Computed values

When HfCoIr in Imma is calculated with r2SCAN, the density of states at the Fermi level with spin-orbit coupling is 0.48 per eV per atom and the cohesive energy including spin-orbit coupling is 6.31 eV/atom. When shandite-type Ni3Tl2S2 is calculated with r2SCAN, the density of states at the Fermi level with spin-orbit coupling is 0.50 per eV per atom. We ran r2SCAN+rVV10 on Tl2Mn2VTe6 in C2/m and found that its density of states at the Fermi level with spin-orbit coupling is 0.46 per eV per atom. We ran r2SCAN+rVV10 on Zn2InSb2 in P-3m1 and found that its density of states at the Fermi level with spin-orbit coupling is 0.31 per eV per atom. When monoclinic Na3La2PaS6 in C2/m is calculated with r2SCAN, the density of states at the Fermi level with spin-orbit coupling is 0.56 per eV per atom. We ran r2SCAN on monoclinic Cr2Ni6Pt in C2/m and found that its density of states at the Fermi level with spin-orbit coupling is 1.13 per eV per atom and its cohesive energy including spin-orbit coupling is 4.42 eV/atom. When RhPt6Zn in P4/mmm is calculated with r2SCAN, the density of states at the Fermi level with spin-orbit coupling is 1.12 per eV per atom and the cohesive energy including spin-orbit coupling is 4.88 eV/atom. When Mg5Pt4In in P4/mmm is calculated with r2SCAN, the density of states at the Fermi level with spin-orbit coupling is 0.22 per eV per atom.